formula & symmetry & system & theory & remark & result \\
\hline
nickel dioxide & R$\bar{3}$m & - & r²SCAN+U+rVV10 and r²SCAN+U & - & strongest infrared line 602 cm-1; strongest infrared line's intensity 1776 km/mol; total infrared intensity 1791 km/mol; highest polar longitudinal frequency 699 cm-1 \\
defect chalcopyrite HgIn$_2$Te$_4$ & - & - & revPBE & - & formation energy -0.3 eV per atom \\
sillenite-type Bi$_{12}$GeO$_{20}$ & - & oxygen vacancy, 8c position, (x, y, z) = (0.1, 0.1, 0.1), growth chemical potentials minimizing the defect's E$_{form}$ & r²SCAN with HSE06 band edges & further charges may be stable & formation energy with Fermi level in mid gap 0.33 eV \\
elpasolite cesium sodium lanthanum bromide & Fm$\bar{3}$m & - & r²SCAN+rVV10 & has imaginary modes & most imaginary phonon frequency -25 cm-1; highest phonon frequency 221 cm-1; highest longitudinal phonon frequency at gamma 221 cm-1 \\
PuBr2 & P-3m1 & - & r²SCAN+rVV10 & - & electrons per atom (filled shells, Pu 6d) 1.9; electrons per atom (filled shells, Pu 5f) 5.7; band centre from the Fermi level (filled shells, Pu 5f) -1.16 eV; electrons per atom (filled shells, Br 4p) 5.1; band centre from the Fermi level (filled shells, Br 4p) -4.84 eV \\
Hf3 Se8 U1 & C2/m & - & r²SCAN+rVV10 & - & formation energy -1.5 eV per atom \\
Hf2 Pd1 Zn3 & P6/mmm & - & DFT (r2SCAN) & - & states at the Fermi level per eV per atom of its element (Hf 5d) 1.21; states at the Fermi level per eV per atom of its element (Pd 4d) 0.28; states at the Fermi level per eV per atom of its element (Zn 3d) 0.020 \\
As3 Hf1 Zr2 & Immm & - & DFT (r2SCAN) & - & field gradient Vzz (Hf) 3.38 ×10²¹ V/m²; field gradient's asymmetry (Hf) 0.03; quadrupole coupling size (Hf) 276 MHz; highest NQR line (Hf) 59.0 MHz; field gradient Vzz (Zr) -0.70 ×10²¹ V/m²; field gradient's asymmetry (Zr) 0.03 \\
Sb(0001)/LaAlO$_3$(11$\bar{2}$0) (rhombohedral perovskite type) interface & - & - & r²SCAN+rVV10 & this method failed a lab check: a work of adhesion's change between two substrates & work of separation 0.400 J/m²; work of adhesion (at most twice the metal's surface energy) 0.396 J/m² \\
VFe2Pt3 & P4/mmm & - & DFT (r2SCAN) & - & nearest neighbours (Fe–Pt) 2.68 Å; nearest neighbours (V–Pt) 2.68 Å \\
Ca1 Ge1 Ni4 P2 & P4/mmm & - & DFT (r2SCAN) & - & electrons per atom (filled shells, Ni 3d) 8.9; band centre from the Fermi level (filled shells, Ni 3d) -2.26 eV; electrons per atom (filled shells, Ge 4s) 1.5; band centre from the Fermi level (filled shells, Ge 4s) -9.82 eV; electrons per atom (filled shells, Ge 4p) 3.2; band centre from the Fermi level (filled shells, Ge 4p) -4.23 eV \\
Cu1 Ni5 Pt2 & I4/mmm & - & DFT (r2SCAN) & - & magnetisation 0.51 T; spin polarisation at Fermi level -70 % \\
PbMn2Br6 & - & I substituting for Br (next to 3 Mn) in a sheet, 1 in 18 & DFT-PBEsol & - & net spin moment of the cell 30 μB; largest spin moment on one atom 4.490 μB \\
Ga3 La2 Mg1 Pd4 & P$\bar{4}$m2 & - & DFT (r2SCAN) & - & plasma frequency 4.39 eV; rms Fermi velocity 4.87 ×10⁵ m/s; resistivity times mean free path 13.1 ×10⁻¹⁶ Ω m²; lowest plasma frequency 3.56 eV; highest plasma frequency 4.75 eV; resistivity times mean free path along best axis 10.8 ×10⁻¹⁶ Ω m² \\
CrGeON & Pmc21 & - & r²SCAN and HSE06 & - & electronic permittivity 9.37; ionic permittivity 3.66; refractive index 3.06; birefringence 1.533; reflectance below the gap 0.258; electronic polarisability 9.54 Å³ per formula unit \\
Ru3 Ta2 Y1 & P4/mmm & - & DFT (r2SCAN) & - & resistivity times mean free path, ρλ (along c) 9.863 10⁻¹⁶ Ω m² \\